Formula, Symmetry, Theory, Result
ScPdAuAl, F-43m, DFT (r2SCAN), mean Bader effective charge Q_B of Sc 1.65 e; mean Bader effective charge Q_B of Pd -1.24 e; mean Bader effective charge Q_B of Au -1.75 e; mean Bader effective charge Q_B of Al 1.33 e
Mg2MnPuO6, "R3, #146", r2SCAN+U, mean Bader effective charge Q_B of Mg 1.75 e; mean Bader effective charge Q_B of Mn 2.01 e; mean Bader effective charge Q_B of Pu 2.43 e; mean Bader effective charge Q_B of O -1.32 e
Li2WO3(TeO3), P21/c, DFT (r2SCAN), mean Bader effective charge Q_B of Li 0.91 e; mean Bader effective charge Q_B of W 3.04 e; mean Bader effective charge Q_B of Te 2.41 e; mean Bader effective charge Q_B of O -1.21 e
GeV4S8, "F-43m, #216", DFT (r2SCAN), mean Bader effective charge Q_B of Ge 1.36 e; mean Bader effective charge Q_B of V 1.48 e; mean Bader effective charge Q_B of S -0.91 e
La3Cu4P4F2, "I4/mmm, #139", DFT (r2SCAN), mean Bader effective charge Q_B of La 1.81 e; mean Bader effective charge Q_B of Cu 0.20 e; mean Bader effective charge Q_B of P -1.14 e; mean Bader effective charge Q_B of F -0.83 e
Rb2CrH5, "P4/mmm, #123", DFT (r2SCAN), mean Bader effective charge Q_B of Rb 0.81 e; mean Bader effective charge Q_B of Cr 1.28 e; mean Bader effective charge Q_B of H -0.58 e
K2CuGeBr5, "Cmc2_1, #36", r2SCAN+rVV10, mean Bader effective charge Q_B of K 0.84 e; mean Bader effective charge Q_B of Cu 0.50 e; mean Bader effective charge Q_B of Ge 1.01 e; mean Bader effective charge Q_B of Br -0.64 e
CsNaZrCl6, P-31c, r2SCAN+rVV10, mean Bader effective charge Q_B of Cs 0.90 e; mean Bader effective charge Q_B of Na 0.88 e; mean Bader effective charge Q_B of Zr 2.47 e; mean Bader effective charge Q_B of Cl -0.71 e
MgPd2Cu, "Fm-3m, #225", DFT (r2SCAN), mean Bader effective charge Q_B of Mg 1.60 e; mean Bader effective charge Q_B of Pd -0.83 e; mean Bader effective charge Q_B of Cu 0.06 e
anatase-type ZrO2, -, DFT (r2SCAN), mean Bader effective charge Q_B of Zr 2.69 e; mean Bader effective charge Q_B of O -1.35 e
LaPdPtSi2, "P4/nmm, #129", DFT (r2SCAN), mean Bader effective charge Q_B of La 1.62 e; mean Bader effective charge Q_B of Pd -0.77 e; mean Bader effective charge Q_B of Pt -1.90 e; mean Bader effective charge Q_B of Si 0.53 e
Rb2Ag(BF4)F2, "P1, #1", DFT (r2SCAN), mean Bader effective charge Q_B of Rb 0.91 e; mean Bader effective charge Q_B of Ag 0.71 e; mean Bader effective charge Q_B of B 2.52 e; mean Bader effective charge Q_B of F -0.84 e
Y6Sc2Al, "P4_2/mnm, #136", DFT (r2SCAN), mean Bader effective charge Q_B of Y 0.75 e; mean Bader effective charge Q_B of Sc -0.91 e; mean Bader effective charge Q_B of Al -2.66 e
Ba6Au5, "Immm, #71", DFT (r2SCAN), mean Bader effective charge Q_B of Ba 1.16 e; mean Bader effective charge Q_B of Au -1.39 e
ErTl3, "Pm-3m, #221", DFT (r2SCAN), mean Bader effective charge Q_B of Er 1.49 e; mean Bader effective charge Q_B of Tl -0.50 e
Y2Ni3PtGa2, "P3m1, #156", DFT (r2SCAN), mean Bader effective charge Q_B of Y 1.72 e; mean Bader effective charge Q_B of Ni -0.68 e; mean Bader effective charge Q_B of Pt -1.53 e; mean Bader effective charge Q_B of Ga 0.06 e